Computed values

Q: What does DFT (r2SCAN) give for monoclinic BiGa2O2(AsO4) (C2/c, #15)?
A: The electron density of states mass is 0.56 m_e, the effective density of conduction states at 300 K is 1e+19 per cm³, the distance to the next conduction band is 1.32 eV, the hole mass is 4.4 m_e, the hole density of states mass is 5.5 m_e and the effective density of valence states at 300 K is 3.2e+20 per cm³.

Task: estimate the r2SCAN+rVV10 result for orthorhombic Tl3NbSe2S2 (Fmm2, #42).
Answer: electron density of states mass 1.9 m_e, effective density of conduction states at 300 K 6.6e+19 per cm³, distance to the next conduction band 0.04 eV, hole mass 0.58 m_e, hole density of states mass 0.66 m_e and effective density of valence states at 300 K 1.3e+19 per cm³

Task: estimate the r2SCAN+rVV10 result for monoclinic K2NpCl6 (C2/m, #12).
Answer: electron density of states mass 5.4 m_e, effective density of conduction states at 300 K 3.2e+20 per cm³, distance to the next conduction band of its spin 0.01 eV, distance to the conduction bottom of the other spin 0.50 eV, hole mass 18 m_e and hole density of states mass 8.9 m_e

Task: estimate the DFT (r2SCAN) result for orthorhombic NaGaOSe (Pmc2_1, #26).
Answer: electron density of states mass 0.27 m_e, effective density of conduction states at 300 K 3.5e+18 per cm³, distance to the next conduction band 1.76 eV, hole mass 1.2 m_e, hole density of states mass 3.1 m_e and effective density of valence states at 300 K 1.3e+20 per cm³

Q: What does r2SCAN+rVV10 give for tetragonal Tl2BeGeTe4 (I-42m, #121)?
A: The electron density of states mass is 0.87 m_e, the effective density of conduction states at 300 K is 2.1e+19 per cm³, the distance to the next conduction band is 0.63 eV, the hole mass is 0.54 m_e, the hole density of states mass is 1.2 m_e and the effective density of valence states at 300 K is 3.4e+19 per cm³.

Task: estimate the r2SCAN+rVV10 result for C10H4F2O2S (Pnma).
Answer: electron density of states mass 5.4 m_e, effective density of conduction states at 300 K 3.2e+20 per cm³, distance to the next conduction band 0.00 eV, hole mass 16 m_e, hole density of states mass 15 m_e and effective density of valence states at 300 K 1.4e+21 per cm³

Q: What does r2SCAN+rVV10 give for C18H14N4 (P-1)?
A: The electron density of states mass is 7.2 m_e, the effective density of conduction states at 300 K is 4.9e+20 per cm³, the distance to the next conduction band is 0.02 eV, the hole mass is 2.2 m_e, the hole density of states mass is 2.8 m_e and the effective density of valence states at 300 K is 1.2e+20 per cm³.

Q: What does r2SCAN+rVV10 give for triclinic In(IO3)2(OH)·H2O (P-1, #2)?
A: The electron density of states mass is 2.5 m_e, the effective density of conduction states at 300 K is 9.7e+19 per cm³, the distance to the next conduction band is 0.00 eV, the hole mass is 7.7 m_e, the hole density of states mass is 8.6 m_e and the effective density of valence states at 300 K is 6.4e+20 per cm³.

Q: What does r2SCAN+rVV10 give for CuCd2GaTe4 (I-42m)?
A: The electron density of states mass is 0.087 m_e, the effective density of conduction states at 300 K is 6.5e+17 per cm³, the distance to the next conduction band is 1.38 eV, the hole mass is 0.62 m_e, the hole density of states mass is 1.5 m_e and the effective density of valence states at 300 K is 4.8e+19 per cm³.

Q: What does DFT (r2SCAN) give for monoclinic LiCuZrSe3 (P2_1/m, #11)?
A: The electron density of states mass is 0.79 m_e, the effective density of conduction states at 300 K is 1.8e+19 per cm³, the distance to the next conduction band is 0.25 eV, the hole mass is 0.87 m_e, the hole density of states mass is 2.1 m_e and the effective density of valence states at 300 K is 7.9e+19 per cm³.

Task: estimate the r2SCAN+rVV10 result for tetragonal Rb2GeI2Cl2 (I4/mmm, #139).
Answer: electron density of states mass 0.82 m_e, effective density of conduction states at 300 K 1.9e+19 per cm³, distance to the next conduction band 0.00 eV, hole mass 0.27 m_e, hole density of states mass 0.86 m_e and effective density of valence states at 300 K 2e+19 per cm³

Q: What does DFT (r2SCAN) give for kieserite (MgSO4·H2O)?
A: The electron density of states mass is 0.51 m_e, the effective density of conduction states at 300 K is 9.1e+18 per cm³, the distance to the next conduction band is 2.55 eV, the hole mass is 6.6 m_e, the hole density of states mass is 6.1 m_e and the effective density of valence states at 300 K is 3.8e+20 per cm³.